{"compound": "tetragonal HfGa2", "space_group": "#141", "method": "r2SCAN", "V_zz(Hf) [×10²¹ V/m²]": -6.02, "electric field gradient asymmetry η at the hafnium nucleus": 0.36, "magnitude of C_Q(Hf) [MHz]": 490, "highest pure quadrupole resonance frequency of hafnium [MHz]": 104}
{"compound": "tetragonal Ba2Pt4Zn3Ge", "space_group": "#115", "method": "r2SCAN", "V_zz(Ba) [×10²¹ V/m²]": 3.06, "electric field gradient asymmetry η at the barium nucleus": 0.23, "magnitude of C_Q(Ba) [MHz]": 17.5, "highest pure quadrupole resonance frequency of barium [MHz]": 8.82, "V_zz(Ge) [×10²¹ V/m²]": -3.14, "electric field gradient asymmetry η at the germanium nucleus": 0.00}